Calculated properties

Calculations on NiTa4S8 (P63/mmc) with r2SCAN yield a convex hull distance ΔE_hull of 0.0 meV atom⁻¹, a cohesion energy of 5.79 eV per atom, a total DOS at the Fermi energy of 0.27 per eV per atom, a bare Sommerfeld coefficient of 8.2 mJ/(mol K²), a ρ_calc of 7.47 g/cc and a SOC-corrected formation energy of -1.166 eV per atom.

Calculations on AuGa2 with r2SCAN yield a volume change on formation from the elements of 1.47 %, a heat of formation (ΔH_form) of -65.1 kJ/mol, an E_hull (compound itself excluded from the hull) of -23.1 kJ/mol, an elastic modulus of 52.1 GPa, a bulk modulus of elasticity of 87 GPa and an elastic shear modulus of 19 GPa.

With PBEsol+DMFT, we obtain for CaCoFeP2 (I-4m2) (in the unit cell of BaFeCoP2) a Sommerfeld coefficient γ of 6.430 mJ/(mol K²).

Calculations on Cu3GaY3 (C2/m) with r2SCAN yield a convex hull distance ΔE_hull of 45 meV atom⁻¹, a cohesion energy of 4.19 eV per atom, a total DOS at the Fermi energy of 0.74 per eV per atom, a bare Sommerfeld coefficient of 12.11 mJ/(mol K²) and a ρ_calc of 6.05 g/cc.

With r2SCAN, we obtain for GeIn2Ti6 (P-62m) a convex hull distance ΔE_hull of 53 meV atom⁻¹, a cohesion energy of 4.41 eV per atom, a total DOS at the Fermi energy of 0.69 per eV per atom, a bare Sommerfeld coefficient of 14.67 mJ/(mol K²) and a ρ_calc of 5.94 g/cc.

Calculations on V6SnSi (Pm-3) with r2SCAN yield a convex hull distance ΔE_hull of 48 meV atom⁻¹, a cohesion energy of 4.77 eV per atom, a total DOS at the Fermi energy of 1.05 per eV per atom, a bare Sommerfeld coefficient of 19.92 mJ/(mol K²), a ρ_calc of 6.75 g/cc and a SOC-corrected formation energy of -0.280 eV per atom.

With r2SCAN, we obtain for CoGaSn (C2/m) a convex hull distance ΔE_hull of 159 meV atom⁻¹, a cohesion energy of 3.58 eV per atom, a total DOS at the Fermi energy of 0.35 per eV per atom, a bare Sommerfeld coefficient of 2.49 mJ/(mol K²), a ρ_calc of 8.43 g/cc and a SOC-corrected formation energy of 0.035 eV per atom.

With r2SCAN, we obtain for LaPt2Al3 (C2/m) a convex hull distance ΔE_hull of 20 meV atom⁻¹, a cohesion energy of 5.45 eV per atom, a total DOS at the Fermi energy of 0.45 per eV per atom, a bare Sommerfeld coefficient of 6.36 mJ/(mol K²), a ρ_calc of 8.92 g/cc and a SOC-corrected formation energy of -1.098 eV per atom.

Calculations on Ge2Ni2PdSi (P4mm) with PBEsol+DMFT yield a Sommerfeld coefficient γ of 6.576 mJ/(mol K²).

Calculations on Al2IrNi2PtZr2 (P-4m2) with r2SCAN yield a convex hull distance ΔE_hull of 67 meV atom⁻¹, a cohesion energy of 5.91 eV per atom, a total DOS at the Fermi energy of 0.35 per eV per atom, a bare Sommerfeld coefficient of 6.64 mJ/(mol K²), a ρ_calc of 10.02 g/cc and a SOC-corrected formation energy of -0.817 eV per atom.

With r²SCAN+rVV10, we obtain for C4H4ON2S (P-1) a vibrational entropy at 50 K of 19 J/(mol K), a vibrational entropy at 100 K of 48 J/(mol K), a vibrational entropy at 200 K of 96 J/(mol K), a vibrational entropy at 298 K of 137 J/(mol K), a vibrational entropy at 600 K of 246 J/(mol K) and a vibrational entropy at 1000 K of 356 J/(mol K).

Calculations on Ga2MnV (F-43m) with PBEsol+DMFT yield a Sommerfeld coefficient γ of 0.960 mJ/(mol K²).

With PBEsol+DMFT, we obtain for SbVZr2 (P4/mmm) a Sommerfeld coefficient γ of 11.124 mJ/(mol K²).

With r2SCAN, we obtain for Ag3Pd3Sc2 (P6_3/mmc) a convex hull distance ΔE_hull of 57 meV atom⁻¹, a cohesion energy of 4.15 eV per atom, a total DOS at the Fermi energy of 0.47 per eV per atom, a bare Sommerfeld coefficient of 8.88 mJ/(mol K²) and a ρ_calc of 9.10 g/cc.

With r2SCAN, we obtain for Co5Ga2Sm2 (R-3m) a total DOS at the Fermi energy of 0.56 per eV per atom, a bare Sommerfeld coefficient of 11.88 mJ/(mol K²), a ρ_calc of 8.82 g/cc and a total magnetic moment μ_tot excluding 4f electrons of 2.48 μB per formula unit.

Calculations on B4VY (P6/mmm) with PBEsol+DMFT yield a Sommerfeld coefficient γ of 3.444 mJ/(mol K²).